IrNi2Zn4 (I4/mmm), Mn_Ir, 1 in every 4 substituted by BEEF-vdW → substitutional energy 1.24 eV
RbSb2Se4 (P-1), S_Se (site 3 of 4), 1 in every 24 substituted by DFT-HSE06 (remark: doubtful: it includes the strain energy of another functional's geometry) → substitutional energy 0.02 eV
LiInSi2O6 pyroxene, Al_Si, 1 in every 8 substituted by DFT-HSE06 (remark: doubtful: it includes the strain energy of another functional's geometry) → substitutional energy 3.03 eV
baddeleyite-type TaNO, Co_Ta, 1 in every 8 substituted by DFT-HSE06 → substitutional energy 8.78 eV
Au2ZnGa2 (P6_3/mmc), Ag_Au, 1 in every 12 substituted by PET-OMAD-S (machine-learned potential) → substitutional energy 0.69 eV
CoPd2Ni (P-6m2), Fe_Ni, 1 in every 9 substituted by SevenNet-l3i5 (machine-learned potential) → substitutional energy -0.21 eV
1T'-tantalum(IV) telluride, P_Te (site 2 of 3), 1 in every 18 substituted by SOGGA (remark: doubtful: it includes the strain energy of another functional's geometry) → substitutional energy 0.37 eV
La8RuIrPt2 (P2/m), Au_Pt, 1 in every 8 substituted by vdW-DF2 (remark: doubtful: it includes the strain energy of another functional's geometry) → substitutional energy 1.21 eV